Calculated properties

1. InGa5P3Sb2As (Pm, monoclinic): PBE+D3(BJ) cell volume V (12 atoms) 293.4 Å³
2. Sc2Au2Cd3 (C2/m): GGA-PBEsol (remark: doubtful: it relaxed to a cell whose proportions differ from the given one's by over 8%) cell volume V 279.5 Å³, number of formula units Z 2, volume per atom 19.96 Å³
3. PtSe (P63/mmc, hexagonal): GGA-PBEsol cell volume V 73.24 Å³, number of formula units Z 2
4. Sr2MgI6 (C2/m, monoclinic): rVV10 cell volume V 752.3 Å³, number of atoms in the cell 18
5. RuCu2Al (F-43m, cubic): MACE-MPA-0 (machine-learned potential) cell volume V (Z = 4) 204.5 Å³, volume per atom 12.78 Å³
6. BaAsTe2F (C2/m, monoclinic): PET-MAD-S 1.6+D3(BJ) (machine-learned potential) (remark: doubtful: it relaxed to a cell whose proportions differ from the given one's by over 8%) cell volume V 571.5 Å³, number of atoms in the cell 20
7. quaternary Heusler CrFeCoGe (F-43m): MACE-MPA-0 (machine-learned potential) cell volume V 187.8 Å³, number of formula units Z 4
8. K4BaZn6P6 (P312, trigonal): r²SCAN cell volume V (Z = 1) 429.6 Å³, volume per atom 25.27 Å³
9. Fe2CoPd3Ni2 (Amm2, orthorhombic): EAM (force field) cell volume V 205.1 Å³, number of formula units Z 2
10. Cu2ZrS3 (C2/m): HISS cell volume V 462.8 Å³, number of formula units Z 4
11. Y4TiF16 (P-1): r2SCAN+rVV10 cell volume V 1129 Å³, number of atoms in the cell 84
12. TaW5CN5 (P3m1, trigonal): PET-OMAD-S (machine-learned potential) cell volume V 125.0 Å³, number of formula units Z 1
13. SrInAs (P-6m2, hexagonal): DFT-LDA cell volume V 80.17 Å³, number of formula units Z 1
14. greenockite (cadmium sulfide): PBE+D4 cell volume V (Z = 2) 100.7 Å³
15. HfWC (P31m): optPBE-vdW cell volume V (Z = 3) 127.9 Å³
16. niobium carbide (NbC) (P63/mmc, hexagonal): GGA-PBE cell volume V (Z = 2) 44.94 Å³
17. KBa2Nb3O9 (P-3m1): r²SCAN cell volume V (15 atoms) 201.8 Å³
18. NaGeTaO5 (C2/c): r2SCAN+rVV10 cell volume V (Z = 4) 404.5 Å³, volume per atom 12.64 Å³
19. Sc5SbTe4 (Immm): r2SCAN+D3(BJ) cell volume V (Z = 2) 499.3 Å³, volume per atom 24.97 Å³
20. L10 TiGa: GGA-PBEsol cell volume V (Z = 1) 30.23 Å³
21. SrCdPF (P4/nmm, tetragonal): r²SCAN cell volume V (8 atoms) 161.9 Å³, volume per atom 20.24 Å³
22. W3Mo (Cmmm, orthorhombic): r²SCAN cell volume V (8 atoms) 126.8 Å³, volume per atom 15.85 Å³
23. AlGaAs2 (P3m1, trigonal): PET-MAD-S 1.6 (machine-learned potential) cell volume V 91.57 Å³, number of formula units Z 1
24. YScPd2Ga2 (P-3m1, trigonal): r²SCAN cell volume V 111.8 Å³, number of atoms in the cell 6